Simulation summary

MACE-MPA-0+D3(BJ) (machine-learned potential) predicts that a two-dimensional structure of tetragonal silver(I) iodide (P4/nmm) (1 layer) has a cleavage energy of 0.26 J/m^2. optB88-vdW predicts that a two-dimensional structure of zirconium tin sulfide (ZrSnS₄) (P2/m) (2 layers) has a cleavage energy of 0.42 J/m^2. rVV10 predicts that a two-dimensional structure of GeSb₄SnTe₈ (Cm) (1 layer) has a cleavage energy of 0.46 J/m^2. DFT-LDA gives a two-dimensional structure of α-stannous oxide (3 layers) a cleavage energy of 0.50 J/m^2. PBE+D3(BJ) gives a two-dimensional structure of 1T-titanium diselenide (1 layer) a cleavage energy of 0.56 J/m^2. SevenNet-0+D3(BJ) (machine-learned potential) predicts that a two-dimensional structure of beta-zirconium nitride chloride (2 layers) has a cleavage energy of 0.28 J/m^2. PBE+D3(BJ) gives a two-dimensional structure of chromium manganese oxide (CrMn₃O₈) (R3̄m) (2 layers) a cleavage energy of 0.28 J/m^2. MACE-MPA-0+D3(BJ) (machine-learned potential) gives a two-dimensional structure of S₅Se₃Sn₄ (Pm) (1 layer) a cleavage energy of 0.36 J/m^2. rev-vdW-DF2 predicts that a two-dimensional structure of carbon (R3̄m) (1 layer) has a cleavage energy of 0.35 J/m^2. PBE+D3(BJ) predicts that a two-dimensional structure of tin platinum selenide (SnPtSe₄) (C2/m) (1 layer) has a cleavage energy of 0.43 J/m^2. rev-vdW-DF2 gives a two-dimensional structure of Ge₂S₅Sc₂ (P3̄m1) (1 layer) a cleavage energy of 0.29 J/m^2. r²SCAN+D3(BJ) predicts that a two-dimensional structure of 4H-niobium diselenide (2 layers) (remark: doubtful: the k-mesh, or the interpolation on it, may be too coarse) has a cleavage energy of 0.45 J/m^2. PBE+D3(BJ) predicts that a two-dimensional structure of vanadium tin sulfide (VSnS₄) (P2/m) (2 layers) has a cleavage energy of 0.43 J/m^2. SevenNet-0+D3(BJ) (machine-learned potential) predicts that a sheet of 1T-HfS2 (P-3m1) (4 layers) has a cleavage energy of 0.44 J/m^2. rev-vdW-DF2 gives a two-dimensional structure of As₂Cl₂CoP (C2) (1 layer) a cleavage energy of 0.22 J/m^2. PBEsol+D3(BJ) gives a two-dimensional structure of Hf₂S₃Se (Cm) (2 layers) a cleavage energy of 0.68 J/m^2. PBE+D3(BJ) predicts that a two-dimensional structure of scandium(III) telluride (R3̄m) (1 layer) has a cleavage energy of 0.44 J/m^2. r²SCAN predicts that a sheet of Ge2SSe (Pmc21) (1 layer) (remark: doubtful: it includes the strain energy of another functional's geometry) has a cleavage energy of 0.25 J/m^2. PBE+D3 predicts that a two-dimensional structure of tin zinc oxide (Sn₃ZnO₄) (Amm2) (2 layers) has a cleavage energy of 0.37 J/m^2. PBE+D3(BJ) predicts that a two-dimensional structure of CO₂Si₂ (I4̄m2) (1 layer) has a cleavage energy of 0.37 J/m^2. r²SCAN+D3(BJ) gives a sheet of TaMoSe4 (Cm) (2 layers) a cleavage energy of 0.50 J/m^2. r²SCAN+D4 gives a sheet of gamma-GaSe (R3m) (1 layer) a cleavage energy of 0.23 J/m^2. PET-MAD-S 1.6+D3(BJ) (machine-learned potential) predicts that a two-dimensional structure of 1T-tin(IV) sulfide (4 layers) has a cleavage energy of 0.34 J/m^2. DFT-LDA gives a two-dimensional structure of calcium hydride bromide (P4/nmm) (1 layer) a cleavage energy of 0.20 J/m^2.